DFT results

crystal	space group	functional	remark	net moment per formula unit [μB]
GaOF	P41212	r²SCAN	-	0.00
CrHfN	Cmmm	LDA	-	0.00
SnIn3Ni2	Fmm2	r²SCAN	-	0.00
PdMg2H6	Fm-3m	r²SCAN	-	0.00
Ir4LuLa	F-43m	r²SCAN	-	0.00
PbRbBr3	R-3	r²SCAN+rVV10	-	0.00
NbNaSe2	P-6m2	r²SCAN+rVV10	-	0.00
Co3PtSi2	Pmc21	PBEsol	another spin order may be lower	1.16
ThNa2P2	P-3m1	r²SCAN+rVV10	-	0.00
V16Zn15CaO48	P1	HSE06	the magnetic order is undecided	16.0
Hg2NaO2Cl	Cccm	r²SCAN+rVV10	-	0.00
tetragonal zircon BiVO4	I41/amd	HSE06	-	0.00
Co3K4F12	C2/m	r²SCAN+U	-	5.00
Fe4Zr2ScGe4	Immm	r²SCAN	-	0.00
BaSe2	Cmce	HSE06+D3	-	0.00
AlCdCsTe3	P1	r²SCAN	-	0.00
InRu3Sc2	P-3m1	r²SCAN	-	0.00
Al2Na	Fd-3m	r²SCAN	-	0.00
VAl2Fe	Fmmm	PBEsol+SOC	another spin order may be lower	3.36
Ti2Si2O7	C2/m	r²SCAN+U	-	0.00
CdLaKO3	R3m	r²SCAN	-	0.00
CaYAlTiO6	P21	r²SCAN	-	0.00
HfPdSi	Pnma	PBE	-	0.00
CoCuCl3I	P1	HSE06	another spin order may be lower	4.00